First-principles data

At the r²SCAN level, GdCuOSe in P4/nmm shows a highest phonon frequency ω_max of 578 cm^-1, a highest zone-centre LO frequency of 550 cm^-1, an average phonon frequency of 195 cm^-1, a first-moment Debye temperature of 374 K, a largest gap in the vibrational density of states (VDOS) of 119 cm^-1 and a zero-point energy correction of 36.3 meV atom⁻¹. At the r²SCAN level, VMo2S4 in C2/c shows a pressure coefficient of the band gap dE_g/dP of -37.9 meV/GPa, a theoretical slope of E_g versus the natural logarithm of volume of 3.78 eV, a theoretical volume deformation potential of the minimum direct band gap of 3.70 eV, a d(log moment)/d(log volume) of 0.81 and an inverse volume compressibility of 99.8 GPa. At the r2SCAN+rVV10 level, the (101) surface of Y2SeS2 in Pnma shows a surface energy of 0.82 J m-2. According to r2SCAN+rVV10, monolayer PdSe2 on Co(10-10) (remark: the sheet didn't stay whole) has a work of separation without relaxation of 3.765 J m-2, an interfacial separation d_int of 1.577 Å, a WF of the contact of 4.795 eV and a change in vacuum level upon adsorption of the 2D material of 0.436 eV. According to r²SCAN, ZnTa2O6 in Pbcn has a C44 of 74.4 GPa, a C55 of 100 GPa and a C66 of 52.1 GPa. According to r2SCAN+rVV10, the 237Np Mössbauer spectrum of K3Pm3NpS8 in R-3m has a Np Mössbauer isomer shift with respect to NpAl2 of -4 mm/s. According to r²SCAN, Ag3Hf3S8 in R-3m has a width of the hyperbolic region of 0.00 eV and an average interband dielectric loss factor ε″ over the 800–2500 nm band of 2.9. At the r2SCAN+rVV10 level, CsRb2Mg2Cl7 in I4/mmm shows a m_n* parallel to the (001) plane of 0.40 m0 and a m_e* along c of 0.58 m0. According to r2SCAN+rVV10, YTe3 in Cmcm has an yttrium electric field gradient (V_zz) of -0.53 ×10²¹ V/m² and an asymmetry parameter of the electric field gradient at Y of 0.35. According to r2SCAN+rVV10, C17H12O3S in P21 has a sulfur electric field gradient (V_zz) of -23.4 ×10²¹ V/m², an asymmetry parameter of the electric field gradient at S of 0.76, a magnitude of e²qQ/h at the S site of 39.3 MHz and a highest S NQR frequency of 21.4 MHz. At the LDA level, a substitutional Se impurity at the Cl site in SnClI in Pnma (sublattice concentration 1/8) (remark: doubtful) shows a total magnetic moment per cell of 0.257 μB and a largest on-site spin moment of 0.039 μB. According to r2SCAN+rVV10, Ca6GaSb2 in P-62m has a n(Sb 5p) per atom summed over filled states of 4.9 and an occupied Sb 5p band center relative to the Fermi level of -2.85 eV.